First-principles data

strontium hexafluorozirconate (R-3m, No. 166) by r²SCAN shifted to the HSE06 gap => onset of direct absorption at 1 per μm 8.81 eV, calculated onset above band gap 0.20 eV, onset of direct absorption at 10 per μm 8.93 eV, direct absorption at 589 nm 0.00 per μm, efficiency of an ideal solar cell 0.5 μm thick by direct absorption 0.0 %
monoclinic zirconium(IV) oxide (P2_1/c, No. 14), C-on-O substitution by HSE06 (remark: C_O(+6) may not be converged; the host may rearrange around C_O(+4)) => transition level above valence band (+6/+4) 2.47 eV, transition level below conduction band (+6/+4) 2.73 eV